Simulation summary

- tetragonal MoO(PO₄) (space group P4/n), temperature: 300 K: r2SCAN+U+rVV10 wavenumber below which modes carry 50% of the heat in a polycrystal with 100 nm grains 98 1/cm, wavenumber below which modes carry 90% of the heat in a polycrystal with 100 nm grains 343 1/cm